Computed values

## sodium aluminum hydride (Na$_3$AlH$_6$) in P2$_1$/c, No. 14, electron carriers
HSE06+SOC results
peak thermoelectric power factor per relaxation time at room temperature: 2.7 ×10¹⁰ W/(m K² s)
peak thermoelectric power factor per relaxation time at 600 K: 9.1 ×10¹⁰ W/(m K² s)
peak thermoelectric power factor per relaxation time at 900 K: 23 ×10¹⁰ W/(m K² s)

## potassium hafnium fluoride (K$_2$HfF$_6$) in C2/c, No. 15, electron carriers
r2SCAN+SOC results
remark: The electrons are so heavy that they may hop rather than move in bands, which the calculation assumes
peak thermoelectric power factor per relaxation time at room temperature: 7.6 ×10¹⁰ W/(m K² s)
peak thermoelectric power factor per relaxation time at 600 K: 10 ×10¹⁰ W/(m K² s)
peak thermoelectric power factor per relaxation time at 900 K: 9.4 ×10¹⁰ W/(m K² s)

## gallium aluminum arsenide (GaAl$_2$As$_3$) in Cc, No. 9, electron carriers
r2SCAN+SOC results
maximum power factor divided by relaxation time at room temperature with a Seebeck coefficient magnitude of at least 100 μV/K: 10 ×10¹⁰ W/(m K² s)
maximum power factor divided by relaxation time at 600 K with a Seebeck coefficient magnitude of at least 100 μV/K: 45 ×10¹⁰ W/(m K² s)

## La$_4$Ga$_2$O$_9$ cuspidine, mobile holes (h⁺)
r2SCAN+SOC results
remark: The holes are so heavy that they may hop rather than move in bands, which the calculation assumes
peak thermoelectric power factor per relaxation time at room temperature: 3.2 ×10¹⁰ W/(m K² s)
peak thermoelectric power factor per relaxation time at 600 K: 3.9 ×10¹⁰ W/(m K² s)
peak thermoelectric power factor per relaxation time at 900 K: 3.7 ×10¹⁰ W/(m K² s)